Calculated properties

Ta4Fe3Ru (P4/mmm)
functional: DFT-r2SCAN
E_above_hull: 43 meV/atom
cohesive energy E_c: 6.66 eV per atom
D(E_F): 0.58 per eV per atom
bare electronic specific heat coefficient γ: 11.04 mJ/(mol K²)
crystallographic density D_x: 13.93 g/cm³
spin-orbit-corrected formation energy per atom: -0.161 eV per atom

Na3MnRh2Se6 (C2/m)
functional: DFT-r2SCAN
E_above_hull: 33 meV/atom
cohesive energy E_c: 3.59 eV per atom
D(E_F): 0.36 per eV per atom
bare electronic specific heat coefficient γ: 10.2 mJ/(mol K²)
crystallographic density D_x: 5.37 g/cm³

ScHf3Sn2C2 (P3m1)
functional: DFT-r2SCAN
E_above_hull: 46 meV/atom
cohesive energy E_c: 6.45 eV per atom
D(E_F): 0.33 per eV per atom
bare electronic specific heat coefficient γ: 6.16 mJ/(mol K²)
crystallographic density D_x: 9.97 g/cm³
spin-orbit-corrected formation energy per atom: -0.839 eV per atom

Sc2Co2Zn (C2/c)
functional: DFT-r2SCAN
E_above_hull: 108 meV/atom
cohesive energy E_c: 4.02 eV per atom
D(E_F): 0.54 per eV per atom
bare electronic specific heat coefficient γ: 6.30 mJ/(mol K²)
crystallographic density D_x: 5.78 g/cm³

AgCrTeO6 (Cc)
functional: DFT-r2SCAN
Cv (T = 50 K): 26.1 J/(mol K)
Cv (T = 100 K): 65.7 J/(mol K)
Cv (T = 200 K): 128.7 J/(mol K)
Cv (T = 298 K): 166.5 J/(mol K)
Cv (T = 600 K): 206.1 J/(mol K)
Cv (T = 1000 K): 217.8 J/(mol K)

Ca6NiAs2 (P-62m), (10-10) surface, 6.8 Å film
functional: PBEsol+DMFT
coefficient of the T-linear term in the electronic heat capacity: 14.850 mJ/(mol K²)

MnRhGa (P63/mmc)
functional: DFT-r2SCAN
E_above_hull: 8 meV/atom
cohesive energy E_c: 4.38 eV per atom
D(E_F): 0.39 per eV per atom
bare electronic specific heat coefficient γ: 2.73 mJ/(mol K²)
crystallographic density D_x: 8.88 g/cm³

AsSe glass (atomic ratio As:Se = 48:52)
functional: r²SCAN+rVV10
remark: a learned potential made the glass
vibrational entropy at 300 K: 4.98 k_B per atom
zero-point vibrational energy: 26.4 meV/atom

Ti2SiC MAX phase
functional: PBEsol+DMFT
coefficient of the T-linear term in the electronic heat capacity: 4.692 mJ/(mol K²)

Mg3Ni2Zn (Fd-3m)
functional: DFT-r2SCAN
E_above_hull: 0.0 meV/atom
cohesive energy E_c: 2.84 eV per atom
D(E_F): 0.62 per eV per atom
bare electronic specific heat coefficient γ: 8.82 mJ/(mol K²)
crystallographic density D_x: 4.58 g/cm³

Ag3Sn with 4/18 of the Ag sublattice occupied by Cu and 1/6 of the Sn sublattice by Pb
functional: DFT-r2SCAN
remark: it fails the test of stability
volume change vs. the unreacted elements: -5.34 %
energy of formation ΔE_f: 0.0433 eV/atom
energy relative to the lowest-energy decomposition products: 0.063 eV/atom

ZrFeIr (Imma)
functional: DFT-r2SCAN
E_above_hull: 22 meV/atom
cohesive energy E_c: 6.45 eV per atom
D(E_F): 0.54 per eV per atom
bare electronic specific heat coefficient γ: 3.78 mJ/(mol K²)
crystallographic density D_x: 11.83 g/cm³
spin-orbit-corrected formation energy per atom: -0.634 eV per atom

SrNb2O4 (Pbcm)
functional: DFT-r2SCAN
vibrational entropy at 50 K: 5.6 J/(mol K)
vibrational entropy at 100 K: 24.5 J/(mol K)
vibrational entropy at 200 K: 73.5 J/(mol K)
vibrational entropy at 298 K: 121.1 J/(mol K)
vibrational entropy at 600 K: 226.1 J/(mol K)
vibrational entropy at 1000 K: 310.8 J/(mol K)

In2TiTa2Se6 (C2/m)
functional: r²SCAN+rVV10
E_above_hull: 115 meV/atom
cohesive energy E_c: 4.74 eV per atom
D(E_F): 0.32 per eV per atom
bare electronic specific heat coefficient γ: 8.2 mJ/(mol K²)
crystallographic density D_x: 6.75 g/cm³
spin-orbit-corrected formation energy per atom: -0.815 eV per atom

Ni3Al4 with iron occupying 2 out of 24 nickel sites
functional: DFT-r2SCAN
volume change vs. the unreacted elements: -5.04 %
energy of formation ΔE_f: -0.6125 eV/atom
energy relative to the lowest-energy decomposition products: 0.0102 eV/atom

niobium monoxide (NbO) (Pm-3m), +1.5% uniaxial strain along [111], other dimensions held
functional: PBEsol+DMFT
coefficient of the T-linear term in the electronic heat capacity: 2.642 mJ/(mol K²)
measured: unstrained NbO (ordered defect NaCl, Pm-3m): Sommerfeld coefficient 2.48 mJ/(mol K²)

MgIr2B2 (Fddd)
functional: DFT-r2SCAN
E_above_hull: 0.0 meV/atom
cohesive energy E_c: 6.16 eV per atom
D(E_F): 0.08 per eV per atom
bare electronic specific heat coefficient γ: 0.95 mJ/(mol K²)
crystallographic density D_x: 10.44 g/cm³
spin-orbit-corrected formation energy per atom: -0.474 eV per atom

HfZrVN3 (P-6m2)
functional: PBEsol+DMFT
coefficient of the T-linear term in the electronic heat capacity: 11.634 mJ/(mol K²)

monoclinic silicon pyrophosphate (SiP2O7)
functional: DFT-r2SCAN
Cv (T = 50 K): 10 J/(mol K)
Cv (T = 100 K): 40 J/(mol K)
Cv (T = 200 K): 101 J/(mol K)
Cv (T = 298 K): 143 J/(mol K)
Cv (T = 600 K): 206 J/(mol K)
Cv (T = 1000 K): 231 J/(mol K)

IrPtAl2 (Cmmm)
functional: DFT-r2SCAN
E_above_hull: 68 meV/atom
cohesive energy E_c: 6.00 eV per atom
D(E_F): 0.21 per eV per atom
bare electronic specific heat coefficient γ: 2.00 mJ/(mol K²)
crystallographic density D_x: 13.15 g/cm³
spin-orbit-corrected formation energy per atom: -0.975 eV per atom

HfTiNbRh (P4mm)
functional: DFT-r2SCAN
E_above_hull: 65 meV/atom
cohesive energy E_c: 6.17 eV per atom
D(E_F): 1.05 per eV per atom
bare electronic specific heat coefficient γ: 9.92 mJ/(mol K²)
crystallographic density D_x: 10.17 g/cm³
spin-orbit-corrected formation energy per atom: -0.440 eV per atom

BaTi3(BO3)4 (C2)
functional: r²SCAN+U
vibrational entropy at 50 K: 16 J/(mol K)
vibrational entropy at 100 K: 68 J/(mol K)
vibrational entropy at 200 K: 194 J/(mol K)
vibrational entropy at 298 K: 306 J/(mol K)
vibrational entropy at 600 K: 568 J/(mol K)
vibrational entropy at 1000 K: 798 J/(mol K)

Y6Mg5Bi (Immm)
functional: DFT-r2SCAN
E_above_hull: 36 meV/atom
cohesive energy E_c: 3.21 eV per atom
D(E_F): 0.69 per eV per atom
bare electronic specific heat coefficient γ: 19.6 mJ/(mol K²)
crystallographic density D_x: 4.35 g/cm³
spin-orbit-corrected formation energy per atom: -0.238 eV per atom

Ir5Rh (P4/mmm)
functional: PBEsol+DMFT
coefficient of the T-linear term in the electronic heat capacity: 13.602 mJ/(mol K²)

NbCuSi (Pnma), element: Cu
functional: r²SCAN, harmonic, at constant volume
molar heat capacity at constant volume at 298 K (harmonic, r²SCAN): 66.0 J/(mol K)

ScZr2Pt (Immm)
functional: DFT-r2SCAN
E_above_hull: 127 meV/atom
cohesive energy E_c: 5.88 eV per atom
D(E_F): 0.62 per eV per atom
bare electronic specific heat coefficient γ: 5.88 mJ/(mol K²)
crystallographic density D_x: 8.64 g/cm³
spin-orbit-corrected formation energy per atom: -0.602 eV per atom

Ba3PtBi3 (C2/m)
functional: r²SCAN+rVV10
E_above_hull: 58 meV/atom
cohesive energy E_c: 3.87 eV per atom
D(E_F): 0.38 per eV per atom
bare electronic specific heat coefficient γ: 6.16 mJ/(mol K²)
crystallographic density D_x: 8.15 g/cm³
spin-orbit-corrected formation energy per atom: -0.936 eV per atom

Hf2NbFe (P4/mmm)
functional: DFT-r2SCAN
E_above_hull: 98 meV/atom
cohesive energy E_c: 5.95 eV per atom
D(E_F): 0.73 per eV per atom
bare electronic specific heat coefficient γ: 6.88 mJ/(mol K²)
crystallographic density D_x: 11.75 g/cm³
spin-orbit-corrected formation energy per atom: -0.007 eV per atom

Y3CoNi2 (Pnma)
functional: DFT-r2SCAN
E_above_hull: 65 meV/atom
cohesive energy E_c: 4.62 eV per atom
D(E_F): 0.60 per eV per atom
bare electronic specific heat coefficient γ: 8.46 mJ/(mol K²)
crystallographic density D_x: 5.94 g/cm³

Mg14InSn (P4/mmm)
functional: DFT-r2SCAN
E_above_hull: 29 meV/atom
cohesive energy E_c: 1.90 eV per atom
D(E_F): 0.34 per eV per atom
bare electronic specific heat coefficient γ: 13.0 mJ/(mol K²)
crystallographic density D_x: 2.65 g/cm³
spin-orbit-corrected formation energy per atom: -0.048 eV per atom

Ca2Mn2C3 (C2/m)
functional: PBEsol+DMFT at 600 K with a fixed double counting
relative DMFT spectral weight of the magnetic ions at the poorer gap edge (taken as 0 for no gap or a gap set by a wide band): 0.00 %
electronic heat capacity coefficient by DMFT: 13.3 mJ/(mol K²)

CoCuSn4 (P4/mmm)
functional: PBEsol+DMFT
coefficient of the T-linear term in the electronic heat capacity: 7.476 mJ/(mol K²)